Calculated properties

| Crystal | Symmetry | Case | Method | Remark | Result |
|---|---|---|---|---|---|
| Na2NpPuN4 | P2/m | - | r2SCAN | - | magnetisation 0.49 T |
| orthorhombic O6 Pm2 U1 | #71 | - | r2SCAN | - | nearest neighbours (U–O) 2.15 Å; nearest neighbours (Pm–O) 2.39 Å |
| La2BiO5 | P21/c | - | r2SCAN + spin-orbit coupling | The undoped crystal's own electrons and holes change the coefficient by 10 μV/K or more up to 10²⁰ per cm³ at 300 K, up to 10²⁰ at 600 K and up to 10²¹ at 900 K, and the second set's often at heavier doping and lower temperature too. Those values, of which some even have their sign reversed, hang on the gap, and on giving electrons and holes the same relaxation time. r2SCAN usually makes a gap too narrow. HSE06 gives these bands a gap of 0.11 eV | undoped conductivity over relaxation time (third, 300 K) 0.25 ×10¹⁸ per Ω m s; undoped conductivity over relaxation time (third, 600 K) 0.60 ×10¹⁸ per Ω m s; undoped conductivity over relaxation time (third, 900 K) 0.87 ×10¹⁸ per Ω m s |
| erbium antimonide–gallium arsenide (100) interface | - | - | r2SCAN with HSE06 band edges | this method failed a lab check: a barrier's change between two contacts on one III–V crystal; this method failed a lab check: a barrier's change between two nitrides or other such compounds on Si or Ge; 4f levels left out | electron barrier 0.23 eV; hole barrier 1.00 eV |
| cubic Au1 In1 Ti6 | #200 | - | r2SCAN | - | mean Bader basin volume (Ti) 13.7 Å³; mean Bader basin volume (Au) 28.5 Å³; mean Bader basin volume (In) 26.6 Å³ |
| monoclinic O24 Ti7 Zr5 | #7 | O_i, in the growth environment that most promotes this defect | r2SCAN with HSE06 band edges | - | formation energy with Fermi level at valence band top (charge +1) 1.50 eV; formation energy with Fermi level at valence band top (charge 0) 2.64 eV; formation energy with Fermi level at valence band top (charge -1) 5.22 eV |
| BaRhCu2 | R3m | - | PET-MAD-S 1.6 (machine-learned potential) | - | lowest optical phonon at the zone centre (negative if imaginary) 48.77 cm⁻¹ |
| monoclinic Er1 Te6 Tl3 Tm2 | #12 | - | r2SCAN+rVV10 | - | hole mass (normal to the ab plane) 0.15 m_e; hole mass (along a) 0.28 m_e; hole mass (along b) 0.28 m_e |
| Tl2TbDySe4 | P2/m | - | r2SCAN+rVV10 shifted to the HSE06 gap | 4f levels left out | theoretical onset above band gap 1.16 eV; onset of direct absorption at 10 per μm 3.46 eV; direct absorption at 589 nm 0.00 per μm; efficiency of an ideal solar cell 0.5 μm thick by direct absorption 3.6 % |
| CoxGa1−xPt3 (x = 0.5) | #221 | random solid solution | r2SCAN | - | mixing energy 17.2 meV/atom; interaction parameter 0.275 eV per shared site; net spin moment 0.42 μB/atom; density 18.3 g/cm³; volume above Vegard's law 0.2 % |
| tetragonal ordered Cd0.2Zn0.8Se | #119 | In_Cd | r2SCAN with HSE06 band edges | - | transition level above valence band (+1/0) 2.09 eV; transition level below conduction band (+1/0) 0.02 eV |
| tetragonal Ba1 Ge2 Rh1 Sn1 | #107 | - | BEEF-vdW | - | volume 23.9 Å³ per atom |
| zircon-type gadolinium vanadate (110)/silica(001) [P4_12_12] interface | - | - | r2SCAN+rVV10 | - | shortest distance across 1.66 Å; interface dipole -3.05 eV |
| monoclinic Al1 Ge4 Ni2 Y4 | #12 | - | r2SCAN | - | nearest neighbours (Ni–Ge) 2.38 Å; nearest neighbours (Al–Ge) 2.75 Å; nearest neighbours (Y–Ge) 2.88 Å |
| La2Ni2Ge | C2/c | - | r2SCAN | - | elastic constant (C46) 1.6 GPa |
| monoclinic I6 Nd1 Y1 | #5 | - | r2SCAN+rVV10 | - | hole density of states mass 2.3 m_e; effective density of valence states at 300 K 9e+19 per cm³; distance to the next valence band 0.04 eV |